Calculated properties

Formula  Space group  System  Method  Result
cubic zinc sulfide  -  S_{Zn} defect  r²SCAN with HSE06 band edges  zero-phonon line energy E_ZPL for capture of a hole by the defect with charge -1 1.98 eV; d_FC (hole capture, initial charge state -1) 1.07 eV; avg. phonon energy (h⁺ capture at q = -1) 11 meV; Huang–Rhys factor (lower bound) for hole capture in the -1 charge state 100.7; classical hole capture barrier from the configuration coordinate diagram (initial charge -1) 0.20 eV; PL peak position for radiative hole capture by the -1 charge state 0.92 eV
Li2MnV(P2O7)2  P1  -  r²SCAN+U  m_e* (DOS) 12 m0; electron effective density of states (Nc) at 300 K 1.1e+21 per cm³; E(next same-spin CB) − E(lowest CB) 1.14 eV; energy distance to the bottom of the conduction band of opposite spin 2.26 eV; hole eff. mass 9.8 m0; valence-band density-of-states effective mass 5.4 m0
Ta2Fe  I4/mmm  -  DFT (r2SCAN)  N(E_F) with SOC 0.40 per eV per atom; atomization energy per atom with SOC 6.60 eV atom⁻¹
LiInPu2Cl8  P2/m  -  r²SCAN+rVV10  E(VB) − E(VB−1) in the spin channel of the valence-band maximum 0.01 eV